DFT results

r2SCAN with HSE06's shift run on amorphous Se₆₂Te₁₆As₁₁Ge₁₁ (remark: a learned potential made the glass; this method failed a lab check: Tauc gap, between like materials) finished: calculated Tauc optical gap = 1.364 eV
r2SCAN meta-GGA run on LaCo₄B (101̄0) [P6/mmm], terminated by La₂Co₂ over CoB finished: electron work function = 2.9 eV
r2SCAN meta-GGA run on Be₄PaN₄ [I4/m] finished: enthalpy of formation = -1.3 eV/atom
r2SCAN+rVV10 run on Pd (100) (Fm3̄m) on a Cu₂CdGeTe₄ (001) (I4̄2m) substrate (remark: this method failed a lab check: work of separation) finished: work of separation W_sep = 2.29 J/m^2
r2SCAN meta-GGA run on CaPd3Ga5 [Cmcm] finished: volume-normalised absorption cross-section of a small spherical particle in water over 400–700 nm = 21 μm²/μm³, volume-normalised absorption cross-section of a small spherical particle in water over 700–1350 nm = 4.1 μm²/μm³
r2SCAN meta-GGA run on Cd₃SSe₂ [C2/m] finished: volume = 22 A^3/atom
r2SCAN+rVV10 run on Li₂PdI₆ [P3̄1m] finished: ionization potential of the 2D sheet = 6.39 eV, monolayer electron affinity = 5.48 eV, layer thickness between outermost atomic planes = 3.19 Å, monolayer strain on release from the crystal = 0.3 %, center-to-center distance between adjacent layers in the bulk = 6.83 Å, minimum interlayer atom–atom distance = 4.24 Å
r2SCAN+rVV10 run on C₁₀H₈B₂N₄F₄ [C2/m] finished: C 2p orbital occupancy per atom = 2.7, occupied C 2p band center relative to the valence band maximum = -5.21 eV, H 1s orbital occupancy per atom = 0.7, occupied H 1s band center relative to the valence band maximum = -6.65 eV, B 2p orbital occupancy per atom = 1.1, occupied B 2p band center relative to the valence band maximum = -7.31 eV